{"formula": "Sr2SiO4", "sg": "Pnma, no. 62", "xc": "PBEsol, at the ground state's structure", "estimated depth of the Ce³⁺ 5d level below the conduction band edge [eV]": 0.95}
{"formula": "La4Si2O8NF", "sg": "P21, no. 4", "xc": "r2SCAN+U, at the ground state's structure", "estimated depth of the Ce³⁺ 5d level below the conduction band edge [eV]": 0.03}
{"formula": "La3Al5SiO14", "sg": "P3, no. 143", "xc": "r2SCAN+U, at the ground state's structure", "estimated depth of the Ce³⁺ 5d level below the conduction band edge [eV]": 0.60}